Computed values

Task: estimate the r2SCAN result for Ba2Sr3Ca7 (P2/m).
Answer: net spin moment 0.05 μB/atom

Q: What does r2SCAN+rVV10 give for Ni2TeS3 (P4332)?
A: The net spin moment is 0.00 μB/atom.

Task: estimate the r2SCAN result for Y8C4Bi (C2/m).
Answer: net spin moment 0.27 μB/atom

Task: estimate the r2SCAN result for MnRh2Al8 (Immm).
Answer: net spin moment 0.00 μB/atom

Task: estimate the r2SCAN result for Fe4CoNi (C2/m).
Answer: net spin moment 2.29 μB/atom

Q: What does r2SCAN+U give for RaLa2Mn2O7 (I4/mmm)?
A: The net spin moment is 0.67 μB/atom.

Q: What does r2SCAN+rVV10 give for Fe2BiNbO6 (R3)?
A: The net spin moment is 0.80 μB/atom.

Q: What does r2SCAN give for URhGa5 (P4/mmm)?
A: The net spin moment is 0.00 μB/atom.

Task: estimate the r2SCAN result for L12 Fe3Ga (Pm-3m).
Answer: net spin moment 1.82 μB/atom

Q: What does r2SCAN give for Bi6WO12 (R-3)?
A: The net spin moment is 0.00 μB/atom.

Q: What does r2SCAN+U give for Na5PuO5 (C2/m)?
A: The net spin moment is 0.00 μB/atom.

Task: estimate the r2SCAN result for CuO (cupric oxide) (Cccm).
Answer: net spin moment 0.00 μB/atom